Calculated properties

At the r2SCAN+rVV10 level, Ba₉Hg₂Te₉ (I4/mmm, #139) shows a net magnetic moment of 0.00 μB/formula unit. According to HSE06, beta-Ga2Se3 (Cc) has a magnetic moment of 0.00 μB/formula unit.